DFT results

| Crystal | Symmetry | Functional | Result |
|---|---|---|---|
| NaAcO2 | I4_1/amd, No. 141 | DFT (r2SCAN) | 6d orbital population per Ac atom (occupied states) 1.2; mean energy of the filled actinium 6d states measured from the valence band edge -1.82 eV; 5f orbital population per Ac atom (occupied states) 0.5; mean energy of the filled actinium 5f states measured from the valence band edge -1.25 eV; 2p orbital population per O atom (occupied states) 4.8; mean energy of the filled oxygen 2p states measured from the valence band edge -1.33 eV |
| TaIr3In2 | P4/mmm | DFT (r2SCAN) | 5d orbital population per Ta atom (occupied states) 3.8; occupied Ta 5d band center relative to the Fermi level -3.48 eV; 5d orbital population per Ir atom (occupied states) 8.1; occupied Ir 5d band center relative to the Fermi level -3.00 eV; 5s orbital population per In atom (occupied states) 1.0; occupied In 5s band center relative to the Fermi level -7.20 eV |
| W2Ir3B5 | Imm2, No. 44 | DFT (r2SCAN) | 5d orbital population per W atom (occupied states) 4.8; occupied W 5d band center relative to the Fermi level -4.06 eV; 5d orbital population per Ir atom (occupied states) 7.8; occupied Ir 5d band center relative to the Fermi level -4.14 eV; 2p orbital population per B atom (occupied states) 2.5; occupied B 2p band center relative to the Fermi level -5.45 eV |
| MnRuGe4 | I4/mcm, No. 140 | DFT (r2SCAN) | 3d orbital population per Mn atom (occupied states) 5.6; occupied Mn 3d band center relative to the Fermi level -3.18 eV; 4d orbital population per Ru atom (occupied states) 7.4; occupied Ru 4d band center relative to the Fermi level -3.20 eV; 4s orbital population per Ge atom (occupied states) 1.5; occupied Ge 4s band center relative to the Fermi level -8.76 eV |
| ordered Ba1.5Ca0.5PaN3 | C2/m, No. 12 | DFT (r2SCAN) | 5p orbital population per Ba atom (occupied states) 5.9; mean energy of the filled barium 5p states measured from the valence band edge -12.93 eV; 6d orbital population per Pa atom (occupied states) 2.1; mean energy of the filled protactinium 6d states measured from the valence band edge -2.51 eV; 5f orbital population per Pa atom (occupied states) 1.6; mean energy of the filled protactinium 5f states measured from the valence band edge -1.40 eV |
| cubic NaWO3 | - | r2SCAN+U | 5d orbital population per W atom (occupied states) 3.4; occupied W 5d band center relative to the Fermi level -6.09 eV; 2p orbital population per O atom (occupied states) 5.0; occupied O 2p band center relative to the Fermi level -5.86 eV |
| Y2CuAuAl6 | P4mm, No. 99 | DFT (r2SCAN) | 4d orbital population per Y atom (occupied states) 2.2; occupied Y 4d band center relative to the Fermi level -2.22 eV; 3d orbital population per Cu atom (occupied states) 9.7; occupied Cu 3d band center relative to the Fermi level -3.90 eV; 5d orbital population per Au atom (occupied states) 9.5; occupied Au 5d band center relative to the Fermi level -5.98 eV |
| Ti4TaZn3 | P4/mmm | DFT (r2SCAN) | 3d orbital population per Ti atom (occupied states) 3.1; occupied Ti 3d band center relative to the Fermi level -1.32 eV; 5d orbital population per Ta atom (occupied states) 4.2; occupied Ta 5d band center relative to the Fermi level -1.46 eV; 3d orbital population per Zn atom (occupied states) 9.9; occupied Zn 3d band center relative to the Fermi level -7.23 eV |